RbHgZnCl5 in No. 15 by r2SCAN+rVV10 -> unit cell volume (Z = 4) 885.4 Å³